First-principles data

Ti5Ge2Ta2N10 in P-3m1 / r²SCAN / total magnetic moment: 0.00 μB per formula unit
CrAlO2Cl2 in Pmm2 / LDA (remark: other calculations of this phase find no net moment) / magnetic moment: 3.0 μB per formula unit
Ca2TiF6 in P-3m1 / r²SCAN / magnetic moment per formula unit: 2.00 μB
ZrNi4Ge2 in P42/mnm / r²SCAN / total spin moment: 0.00 μB/formula unit